As1 Sn2 Te1 (R-3m, No. 166) / DFT (r2SCAN) / volume of the conventional unit cell (hexagonal axes, Z = 3) 330.5 Å³ / volume per atom 27.54 Å³
ZrTaSi4 (F222) / DFT (PBEsol) / volume of the conventional unit cell 364.0 Å³ / number of atoms in the cell 24 / volume per atom 15.17 Å³